Simulation summary

r2SCAN+rVV10 gives K2TlNpSe4 (P2/m) a convex hull distance ΔE_hull of 58 meV per atom, a cohesive energy Ec of 3.76 eV/atom, a DOS at the Fermi level of 0.23 per eV per atom, an unenhanced Sommerfeld coefficient γ of 4.24 mJ/(mol K²), a density ρ of 5.84 g/cm3 and a formation energy with SOC of -1.243 eV/atom.

PBEsol, harmonic, at constant volume gives NaPd3H2 (Cmmm) a constant-volume heat capacity at 298 K (PBEsol, harmonic approximation) of 121.8 J/(mol K).

r2SCAN predicts that BaTa5O8 (P4/m) has a convex hull distance ΔE_hull of 5 meV per atom, a cohesive energy Ec of 7.36 eV/atom, a DOS at the Fermi level of 0.13 per eV per atom, an unenhanced Sommerfeld coefficient γ of 4.2 mJ/(mol K²), a density ρ of 10.82 g/cm3 and a formation energy with SOC of -2.742 eV/atom.

PET-MAD, harmonic, on a structure that the potential relaxed and DFT didn't gives LaY2GaO6 (Cmc21) an edge ratio ν_high/ν_low of the lowest-lying vibrational band gap predicted by an ML potential (1 for a gapless spectrum) of 1, a vibrational zero-point energy calculated with a machine learning force field of 58.3 meV per atom and a MLIP vibrational entropy S_vib at 298 K of 216 J/(mol K).